Simulation summary

Pd₃Mg (Pmmn) by PET-MAD-S 1.6 (machine-learned potential) -> unit cell volume 122.2 Å³, number of formula units Z 2, volume per atom 15.27 Å³
Al3InN4 (Pm-3m) by PET-OMAD-S (machine-learned potential) -> unit cell volume 76.78 Å³, number of atoms in the cell 8